MnBPO4(OH)2 (P3221, No. 154) by r2SCAN+U → effective DOS N_v (T = 300 K) 8.7e+20 cm⁻³, energy separation to the next valence band of the same spin 0.00 eV, splitting between the highest spin-up and highest spin-down valence states 0.14 eV
Sr3CdRhO6 (R-3c, No. 167) by DFT (r2SCAN) → net magnetic moment μ 0.09 μ_B/atom
Na3ScPu2Se6 (C2/m, No. 12) by r2SCAN+rVV10 → net magnetic moment μ 0.83 μ_B/atom
Ta5Mo3N8 (Amm2, No. 38) by MACE-MPA-0 (machine-learned potential) (remark: without LO-TO splitting) → highest-frequency Γ mode without LO–TO splitting 576 1/cm
PbIn2S4 (Pnma, No. 62), T/K = 300 by DFT (r2SCAN) → intragrain lattice thermal conductivity along a for a grain size of 100 nm 0.51 W/mK, lattice contribution to the thermal conductivity along b within one grain of size 100 nm 1.1 W/mK, grain-interior phonon thermal conductivity parallel to c at 100 nm grain size 0.59 W/mK
Ca4Zn (I4/m, No. 87), cell parameters taken from Sr4Zn by hybrid DFT (HSE06) (remark: without LO-TO splitting) → highest-frequency Γ mode without LO–TO splitting 120 1/cm
Gd2Si2O7 (P21/c), at 300 K by DFT (r2SCAN) → phonon frequency at 50% of cumulative κ_lat (grain size 100 nm) 62 1/cm, phonon frequency at 90% of cumulative κ_lat (grain size 100 nm) 229 1/cm
MnAg3 (P4/mmm, No. 123), shear strain of +2.4% between the [110] and [001] directions by DFT-PBEsol → net magnetic moment μ 0.00 μ_B/atom
ScGaMoO6 (P42nm, No. 102) by r2SCAN shifted to the HSE06 gap → refractive index perpendicular to the c axis at 589 nm 2.45, refractive index for 589 nm light polarised parallel to the c-axis 2.53
TlInZn2Bi2 (Cm, No. 8) by hybrid DFT (HSE06) (remark: doubtful: it includes the strain energy of another functional's geometry) → formation energy from the elements 0.12 eV per atom
Rb2MnBr4 (P21/m, No. 11) by r2SCAN+U+rVV10 shifted to the HSE06 gap → photon energy at which the direct absorption coefficient reaches 1 μm⁻¹ 5.01 eV, calculated E_onset − E_g 0.20 eV, photon energy at which the direct absorption coefficient reaches 10 μm⁻¹ 5.32 eV, direct absorption coefficient at 589 nm 0.00 per μm, ideal solar conversion efficiency of a 0.5 micron thick PV cell without phonon-assisted absorption 0.0 %
Mg2SnGeN4 (Pmn21, No. 31) by DFT (r2SCAN) → elastic constant C11 292 GPa, elastic constant C12 94.3 GPa, elastic constant C13 77.6 GPa, elastic constant C22 260 GPa, elastic constant C23 90.2 GPa, elastic constant C33 260 GPa
MgSe (P63/mmc, No. 194), nonmagnetic calculation by r2SCAN+rVV10 → density 3.52 g/cm^3, E_coh per atom 3.67 eV per atom [lab value: MgSe (phase not stated): density 4.21 g/cm³, cohesive energy 662 kJ/mol (heats of formation)]
non-crystalline Se-Si-Ge (16 at.% Si and 13 at.% Ge, balance Se) by r2SCAN+D3 (remark: a learned potential made the glass) → calculated energy gap excluding band tails 1.877 eV
TiFeRhSn (F-43m, No. 216) by DFT (r2SCAN) → fractional change in magnetic moment per fractional change in volume 1.69, bulk modulus of elasticity 168 GPa
UVO5 (Pbcm), at 300 K by r2SCAN+U → phonon frequency at 50% of cumulative κ_lat (grain size 100 nm) 82 1/cm, phonon frequency at 90% of cumulative κ_lat (grain size 100 nm) 286 1/cm
hexagonal Sc3In (P63/mmc, No. 194) by B3LYP → characteristic Debye temperature Θ 346 K [lab value: Debye temperature 343 K (from elastic constants, sound velocity)]
Ti4AgGa5 (P4/mmm, No. 123) by DFT (r2SCAN) → shear modulus G 60.2 GPa, modulus of elasticity 155 GPa, transverse contraction ratio 0.29, density 6.88 g/cm^3, bulk modulus of elasticity 121 GPa, universal anisotropy factor A_U 0.35
Na3PaPu3Se8 (R-3m) by r2SCAN+rVV10 shifted to the HSE06 gap → n(0) 2.44, ion-clamped dielectric constant 5.97, 589 nm refractive index 2.16, zero-frequency electronic birefringence Δn(0) 0.382, birefringence Δn at 589 nm 0.220, photon energy at which the direct absorption coefficient reaches 1 μm⁻¹ 1.73 eV
Pd2In (Pnma, No. 62), (001) surface, slab thickness = 16.5 Å by optPBE-vdW (remark: doubtful: it includes the strain energy of another functional's geometry) → γ_surf 1.19 J/m^2
Nb3Mn (Pm-3n, No. 223), double counting: fixed, bands: pbesol, kelvin: 300 by PBEsol+DMFT at 300 K with a fixed double counting, paramagnetic → paramagnetic DMFT band gap 0.0 eV, effective mass enhancement from dynamical mean-field theory 2.04, Sommerfeld coefficient γ per formula unit from DMFT 22.1 mJ/(mol K²), largest long-lived local moment along one axis in paramagnetic DMFT 1.11 Bohr magnetons, largest instantaneous local magnetic moment along one axis from DMFT 2.54 Bohr magnetons
Cd2V2O7 (C2/m, No. 12) by DFT-PBEsol (remark: doubtful: two programs disagree under PBEsol) → isotropically averaged linear thermal expansion coefficient (TEC) at 300 K 3.691 ppm/K
MgCd2Te2S (Cmc21, No. 36), (100) surface by r2SCAN+rVV10 → γ_surf 0.37 J/m^2
CsHgBr (Fmmm, No. 69) by r2SCAN+rVV10 → energy above the ground-state hull 155 meV per atom, E_coh per atom 2.22 eV per atom, density 5.42 g/cm^3, heat of formation with spin-orbit effects included -1.192 eV per atom